| Formula | Symmetry | Case | Method | Remark | Result | experiment |
|---|---|---|---|---|---|---|
| CaMg3O4 | Pm-3m | - | DFT-r2SCAN | - | ρ_calc 3.45 g/cc; energy above the convex hull of competing phases 154 meV/atom; energy of cohesion 5.20 eV/atom | - |
| stannous sulfate | P21/m | - | r²SCAN+rVV10 | - | ρ_calc 4.09 g/cc; energy of cohesion 4.49 eV/atom | SnSO4 (orthorhombic, Pnma): density 4.15 g/cm³ (298 K) |
| TaMoO4 | I41md | - | r²SCAN+U | - | ρ_calc 7.85 g/cc; energy above the convex hull of competing phases 11 meV/atom | - |
| zirconium titanate | P2/c | - | r²SCAN+rVV10 | - | ρ_calc 4.40 g/cc; energy above the convex hull of competing phases 72 meV/atom; energy of cohesion 7.24 eV/atom | ZrTiO4 (orthorhombic, Pbcn): density 5.15 g/cm³ (theoretical density from unit cell) |
| 70.9GeO2·23.3ZrO2·5.8Ta2O5 glass | - | - | r²SCAN+rVV10 | a learned potential made the glass | volumetric mass density 4.532 g/cc; elastic modulus 64.682 GPa; average coordination number of the cations 4.640; mean bond distance 1.869 Å; formation energy E_f -2.281 eV/atom | - |
| AgAuCu4 | Amm2 | 1 + 1 superlattice | DFT-r2SCAN | - | ρ_calc 11.44 g/cc; mean distance to the closest neighbouring atom 2.594 Å; lattice parameter along the a axis 3.844 Å; unit cell dimension b 3.660 Å; cell parameter along the c axis 11.54 Å; mean Au–neighbor distance (12 nearest neighbors) 2.694 Å | - |
| RbBaBiF6 | P-6 | - | r²SCAN+U | - | ρ_calc 6.14 g/cc; energy above the convex hull of competing phases 19 meV/atom | - |
| NaLi2Cu3As2 | R-3m | - | DFT-r2SCAN | - | ρ_calc 4.59 g/cc; energy above the convex hull of competing phases 21 meV/atom; energy of cohesion 3.12 eV/atom | - |
| glassy Co72Ta10Si18 | - | - | DFT-r2SCAN | a learned potential made the glass | density d 9.41 g/cc | - |
| Hf2S5 | P-1 | - | r²SCAN+rVV10 | - | ρ_calc 5.41 g/cc; energy above the convex hull of competing phases 54 meV/atom; energy of cohesion 5.62 eV/atom | - |
| Ga21Ge39Se40 glass | - | - | r²SCAN+rVV10 | a learned potential made the glass | volumetric mass density 4.976 g/cc; elastic modulus 50.284 GPa; ⟨CN⟩ 3.423; mean bond distance 2.479 Å; formation energy E_f -0.227 eV/atom | - |
| Mo2W3C5 | Amm2 | - | DFT-r2SCAN | - | ρ_calc 12.84 g/cc; mean distance to the closest neighbouring atom 2.193 Å; lattice parameter along the a axis 2.829 Å; unit cell dimension b 14.56 Å; cell parameter along the c axis 5.045 Å; average distance from the Mo site to its 6 nearest neighbors 2.204 Å | - |
| PtIn6Ge2O9 | Fm-3m | - | DFT-r2SCAN | - | ρ_calc 7.56 g/cc; energy above the convex hull of competing phases -27 meV/atom; energy of cohesion 4.59 eV/atom | - |
| BaZr(BO3)2 | R-3c | - | DFT-r2SCAN | - | ρ_calc 4.37 g/cc; energy above the convex hull of competing phases -24 meV/atom; energy of cohesion 6.89 eV/atom | - |
| cobalt(III) sulfate | R-3c | - | r²SCAN+U | - | ρ_calc 3.09 g/cc | - |
| rocksaline MgMoN2 | - | - | DFT-r2SCAN | - | ρ_calc 6.38 g/cc; energy above the convex hull of competing phases -217 meV/atom; energy of cohesion 5.30 eV/atom | - |